With r2SCAN+rVV10 with HSE06 band edges, we obtain for I4̄2d CuBS₂ (101)/Ia3̄ Lu₂O₃ (110) a VBM of CuBS₂ relative to Lu₂O₃ of 2.17 eV and a CBM of CuBS₂ relative to Lu₂O₃ of -0.814 eV.

Calculations on Fm-3m NaCl(100) on Cmce P(010), fit 2 with r2SCAN+rVV10 with HSE06 band edges yield a VBM of NaCl relative to P of -2.95 eV and a CBM of NaCl relative to P of 3.34 eV.